DFT results

Within r²SCAN, Sc2Hf3MoN6 in C2/m is found to have a unit cell volume of 270.0 Å³ and a number of atoms in the cell of 24.